Simulation summary

r2SCAN predicts that monoclinic GdB3O6 (#15) has an average gadolinium spin moment with its induced spin polarisation included of 7 μ_B.
r2SCAN predicts that FePa2S6 (P21/c) has an average iron spin moment with its induced spin polarisation included of 4 μ_B.
r2SCAN gives monoclinic Gd2MgPtO6 (#14) an average gadolinium spin moment with its induced spin polarisation included of 7 μ_B.
r2SCAN gives rhombohedral RbRhF6 (#148) an average rhodium spin moment with its induced spin polarisation included of 2 μ_B.
r2SCAN gives hexagonal Na5V3Cl12 (#189) an average vanadium spin moment with its induced spin polarisation included of 2.67 μ_B.
r2SCAN predicts that RaAgF4 (I4/mcm) has an average silver spin moment with its induced spin polarisation included of 1 μ_B.
r2SCAN gives NbNi4Pd (F-43m) an average nickel spin moment with its induced spin polarisation included of 0.21 μ_B.
r2SCAN gives monoclinic CrRe2O8 (#12) an average chromium spin moment with its induced spin polarisation included of 3.83 μ_B.
r2SCAN predicts that monoclinic Na3MnCr2S6 (#12) has an average manganese spin moment with its induced spin polarisation included of 4 μ_B and an average chromium spin moment with its induced spin polarisation included of 3 μ_B.
r2SCAN predicts that cubic YCu3Ti4O12 (#204) has an average copper spin moment with its induced spin polarisation included of 0.66 μ_B.
r2SCAN gives orthorhombic Ca2LaAu (#63) an average lanthanum spin moment with its induced spin polarisation included of 0.22 μ_B.
r2SCAN+U gives MgMn2F6 (P42/mnm) an average manganese spin moment with its induced spin polarisation included of 5 μ_B.